Calculated properties

## monoclinic mercury lead iodide HgPb2I4 (C2/m, no. 12)
r2SCAN results
average I-site bond length (first coordination sphere): 3.364 Å